r²SCAN+rVV10 predicts that Ag4Ga3AlTe8 (space group P-4) has a unit cell volume of 482.7 Å³, a number of formula units Z of 1 and a volume per atom of 30.17 Å³.